Calculations on BaGdSi4N7 in P63mc with DFT-r2SCAN yield an electron effective mass of 0.52 m_e.